At the GGA-PBE level, InAlAsSb [P3m1] shows a volume of the conventional unit cell of 119.2 Å³ and a number of formula units Z of 1.

According to r²SCAN, La₂CuAg₃ [Fmmm] has a volume of the conventional unit cell of 1146 Å³, a number of atoms in the cell of 48 and a volume per atom of 23.88 Å³.

At the CHGNet 0.3.0+D3(BJ) (machine-learned potential) level, Cd₂MnS₃ [Imm2] shows a volume of the conventional unit cell of 282.3 Å³ and a number of formula units Z of 2.

At the DFT-LDA level, SrPb₂O₂BrCl [P1̄] shows a volume of the conventional unit cell (14 atoms) of 322.7 Å³.

At the HSE level, Ag₃SO₄F [P4̄3m] shows a volume of the conventional unit cell (Z = 1) of 129.3 Å³ and a volume per atom of 14.36 Å³.

At the r²SCAN level, MgAlB4 [Immm] shows a volume of the conventional unit cell of 106.2 Å³ and a number of atoms in the cell of 12.

According to HSE, InSnSb [F4̄3m] has a volume of the conventional unit cell of 368.1 Å³, a number of atoms in the cell of 12 and a volume per atom of 30.67 Å³.

According to r²SCAN, Mg₂ZnGa [I4/mcm] has a volume of the conventional unit cell of 586.6 Å³ and a number of formula units Z of 8.

At the r²SCAN level, Sn₂PbSSeTe [I4mm] shows a volume of the conventional unit cell (12 atoms) of 351.8 Å³.

According to PET-MAD-S 1.6 (machine-learned potential), K₅ClI₄ [Immm] has a volume of the conventional unit cell (20 atoms) of 829.7 Å³.

At the PET-MAD-S 1.6 (machine-learned potential) level, PdTe₂ (palladium ditelluride) [Pa3̄] shows a volume of the conventional unit cell of 303.5 Å³ and a number of atoms in the cell of 12.

According to GGA-PBEsol, rock-salt KCl [Fm-3m] has a volume of the conventional unit cell (8 atoms) of 243.8 Å³.